Computed values

Crystal & Symmetry & Case & Method & Remark & Result \\
\hline
CsPu(AsO4)2 & No. 147 & - & r2SCAN+U & - & EFG Vzz (Cs) 9.35 ×10²¹ V/m²; cesium electric field gradient (EFG) asymmetry parameter 0.00; Cs quadrupolar coupling magnitude 0.775 MHz; highest zero-field quadrupole resonance frequency of the Cs nuclei 0.166 MHz; EFG Vzz (As) -11.7 ×10²¹ V/m²; arsenic electric field gradient (EFG) asymmetry parameter 0.00 \\
Sr6YAl(BO3)6 & No. 148 & T/K = 600 & r2SCAN & - & median free path ℓ of the phonons that carry heat 11 nm; κ-weighted median phonon speed 3.1 km s⁻¹; median phonon scattering time for heat-carrying modes 2.9 ps \\
Fr3V3O8 & No. 164 & - & r2SCAN+U & - & formation energy from the elements -2.36 eV per atom \\
Al2SnSi2 & P-3m1 & - & r2SCAN & - & total magnetic moment per atom 0.00 μ_B/atom \\
Ba2TaS4(001) slab & No. 139 & - & r2SCAN+rVV10 & - & E_surf 0.49 J/m² \\
MgHgNi2O4 & No. 164 & start: HSE06 & DFT (HSE06) & - & HSE06 starting-point band gap for G0W0 1.74 eV \\
Hf4Mo & No. 166 & - & PET-OMat-S (machine-learned potential) & - & atomic volume 20.7 Å³ per atom \\
TiSnO3 & P21/m & O vacancy, site 2e at 0.81 0.25 0.33 & r2SCAN+rVV10 with HSE06 band edges & - & number of unpaired electrons (q = +2) 0.00; number of unpaired electrons (q = +1) 1; number of unpaired electrons (q = 0) 0.00; number of unpaired electrons (q = -1) 1; number of unpaired electrons (q = -2) 0.00 \\
Hf2NbZn6 & No. 191 & - & r2SCAN & - & unscreened Drude ħω_p 3.61 eV; smallest principal Drude plasma energy ħω_p 3.09 eV; energy of the lowest plasmon mode 15.94 eV; fraction of incident sunlight absorbed by an opaque specimen 47 %; daylight transmission at 10 nm thickness 26 %; hyperbolic window width 0.00 eV \\
AcZnTaO5 & C2/c & - & r2SCAN & - & EFG Vzz (Zn) 3.72 ×10²¹ V/m²; zinc electric field gradient (EFG) asymmetry parameter 0.00; Zn quadrupolar coupling magnitude 11.0 MHz; highest zero-field quadrupole resonance frequency of the Zn nuclei 3.30 MHz; EFG Vzz (Ac) 57.5 ×10²¹ V/m²; actinium electric field gradient (EFG) asymmetry parameter 0.20 \\
Heusler Co2HfSn & - & - & r2SCAN & - & ε′(633 nm) 26; imaginary part of the dielectric function at 633 nm 16 \\
SrAgSb & No. 194 & - & r2SCAN+rVV10 & - & mean atoms-in-molecules (AIM) charge on Sr 1.44 e; mean atoms-in-molecules (AIM) charge on Ag -0.39 e; mean atoms-in-molecules (AIM) charge on Sb -1.05 e \\
amorphous Al49Zr20K17B14 oxide & - & - & r2SCAN+rVV10 & a learned potential made the glass & specific mass 3.17 g cm⁻³ \\
ordered Sr0.5Ca0.5Se & No. 129 & Li replacing Ca & r2SCAN+rVV10 with HSE06 band edges & further charges may be stable & ZPL energy for electron capture by the 0 charge state 2.51 eV; reorganization energy for electron capture by the q = 0 defect 0.48 eV; average phonon energy for electron capture in charge state 0 24 meV; lower-bound Huang-Rhys factor for capture of an electron by the defect with charge 0 20.4; classical activation energy for non-radiative electron capture by a centre of charge 0 2.11 eV; luminescence band maximum for radiative capture of an electron by the defect with charge 0 2.02 eV \\
Ag2PbInCl8 & No. 10 & - & HSE06 & - & computed Eg (one spin channel) 3.36 eV \\
L12 Pt3Sn & Pm-3m & Pt 4f core level, reference: platinum, in space group 225 & r2SCAN & - & binding energy with respect to EF 71.51 eV; core-level binding energy shift 0.44 eV; core-level binding energy shift due to initial-state effects -0.08 eV; screening contribution to the core-level shift 0.51 eV \\
Y3ZrP4 & No. 65 & - & r2SCAN & - & EFG Vzz (Zr) 1.12 ×10²¹ V/m²; zirconium electric field gradient (EFG) asymmetry parameter 0.92; Zr quadrupolar coupling magnitude 4.78 MHz; highest zero-field quadrupole resonance frequency of the Zr nuclei 1.28 MHz \\
LaNiAl4 & No. 63 & - & r2SCAN & - & bulk resistivity times mean free path along the axis where the product is largest 30.9 ×10⁻¹⁶ Ω m² \\
AgOsF6 & No. 148 & Mössbauer signal from 189Os nuclei & r2SCAN & - & isomer shift δ at the Os site referred to the iridium-189 source 0.33 mm/s \\
CoMn3O8 & P63mc & at 600 K & r2SCAN+U & - & lattice thermal conductivity κL 13 W/m-K; lattice thermal conductivity κl in the absence of isotopic disorder 13 W/m-K; phonon thermal conductivity κph in grains of size 100 nm 8.5 W/m-K; phonon thermal diffusivity 3.4 mm²/s; CV 3.79 MJ/(m³ K); heat-capacity-weighted anharmonic linewidth-to-frequency ratio in percent 1.2 \\
Cs2Cd2S3 & No. 12 & - & r2SCAN+rVV10 & - & convex hull distance ΔE_hull 29 meV/atom; atomization energy per atom 3.02 eV per atom; volumetric mass density 4.52 g cm⁻³ \\
Cs2PtCl4 & No. 123 & - & r2SCAN+rVV10 & - & mean atoms-in-molecules (AIM) charge on Cs 0.87 e; mean atoms-in-molecules (AIM) charge on Pt 0.56 e; mean atoms-in-molecules (AIM) charge on Cl -0.57 e \\
ScMgFe4 & F-43m & - & r2SCAN+SOC & - & magnetic polarization J (spin only) 1.18 T \\
Im-3m Nb(110) on Pnma CsPbBr3(010) & - & - & r2SCAN+rVV10 & - & shortest nearest-neighbor distance across the interface 2.63 Å; interface dipole -0.27 eV \\